DFT results

GaSb/Hg0.3125Zn0.6875Se0.5Te0.5 heterostructure on a (110) GaSb substrate by HSE06 + SOC => barrier height for holes going from GaSb to Hg0.3125Zn0.6875Se0.5Te0.5 0.757 eV, calculated energy gap of GaSb 0.593 eV, calculated energy gap of Hg0.3125Zn0.6875Se0.5Te0.5 0.952 eV